{"compound": "BaSrNi2O6", "space_group": "P-6m2", "method": "r2SCAN+U", "energy offset between the first and second valence bands [eV]": 0.00}
{"compound": "monoclinic CePb2F8", "space_group": "C2/m", "method": "r2SCAN+rVV10", "energy offset between the first and second valence bands [eV]": 0.10}
{"compound": "tetragonal NbRbCs2Te4", "space_group": "I-42m", "method": "r2SCAN+rVV10", "energy offset between the first and second valence bands [eV]": 0.00}
{"compound": "monoclinic InLiTeS", "space_group": "Cc", "method": "r2SCAN+rVV10", "energy offset between the first and second valence bands [eV]": 0.28}